Calculated properties

r2SCAN gives LuO14P5 [C2/c, No. 15] an energy separation ΔE to the next valence band of 0.00 eV.
r2SCAN gives CsGa(SeO4)2 [C2/m] an energy separation ΔE to the next valence band of 0.12 eV.
r2SCAN gives LaNaO6Zr2 [Imm2, No. 44] an energy separation ΔE to the next valence band of 0.01 eV.
r2SCAN gives CuLi2Sb [F-43m, No. 216] an energy separation ΔE to the next valence band of 0.00 eV.